Simulation summary

Ba2TiNbO6 (space group P4/mmm, No. 123) by PBEsol → unit cell volume 130.4 Å³, number of formula units Z 1
MgAg3In (space group P21/c, No. 14) by r²SCAN → unit cell volume 378.2 Å³, number of formula units Z 4
ordered Mg0.5Zn0.5 (space group Cmcm, No. 63) by r²SCAN → unit cell volume (8 atoms) 141.8 Å³
Pb6S5Se (space group C2/m, No. 12) by r²SCAN → unit cell volume 650.9 Å³, number of formula units Z 2
Sr17Ca12 (space group I-43m, No. 217) by r²SCAN → unit cell volume 3008 Å³, number of formula units Z 2, volume per atom 51.87 Å³
fluorite CdF2 by PET-OMAD-S (machine-learned potential) → unit cell volume 156.6 Å³, number of atoms in the cell 12
TaW2 (space group Fmmm) by EAM (force field) → unit cell volume (12 atoms) 197.4 Å³
C13H15N5O2S (space group P-1, No. 2) by r²SCAN+rVV10 → unit cell volume 681.8 Å³, number of atoms in the cell 72, volume per atom 9.470 Å³
SrAu2F8 (space group I422, No. 97) by r²SCAN → unit cell volume 363.9 Å³, number of atoms in the cell 22
W3Mo3Ge2Si10 (space group P4mm, No. 99) by r²SCAN → unit cell volume (18 atoms) 245.9 Å³
SrMnO2(SO4) (space group P-1, No. 2) by r²SCAN+U → unit cell volume 905.0 Å³, number of atoms in the cell 72, volume per atom 12.57 Å³
Ta2VO6 (space group P42/mnm) by r²SCAN+U → unit cell volume (Z = 2) 209.0 Å³
CoNi9Ga2 (space group P4/mmm, No. 123) by r²SCAN → unit cell volume 131.2 Å³, number of atoms in the cell 12
In2ScAlN4 (space group Cm) by LDA → unit cell volume 216.9 Å³, number of formula units Z 2, volume per atom 13.56 Å³
GaOF (space group Pmn21) by r²SCAN → unit cell volume 63.18 Å³, number of formula units Z 2
ordered InTe0.5S0.5 (space group R3m, No. 160) by LDA → unit cell volume (hexagonal axes) 297.6 Å³, number of atoms in the cell 12
Zr4CoAu (space group I422) by PBE → unit cell volume 237.5 Å³, number of formula units Z 2, volume per atom 19.79 Å³
MgS (space group Pmmn, No. 59) by LDA → unit cell volume (Z = 6) 282.3 Å³
Sn4Si9C (space group Cm, No. 8) by HISS → unit cell volume (28 atoms) 597.3 Å³
SrLaInS4 (space group Pmc21, No. 26) by r²SCAN+rVV10 → unit cell volume (28 atoms) 675.9 Å³
SrAuCuSi2 (space group I-4m2, No. 119) by PBEsol → unit cell volume 181.2 Å³, number of formula units Z 2, volume per atom 18.12 Å³
GaAl2As3 (space group C222, No. 21) by PBEsol → unit cell volume (24 atoms) 548.8 Å³
LaBiSb4 (space group P21/m, No. 11) by r²SCAN → unit cell volume (Z = 2) 392.6 Å³, volume per atom 32.72 Å³
W5CoB18 (space group P3m1, No. 156) by r²SCAN → unit cell volume (Z = 1) 216.5 Å³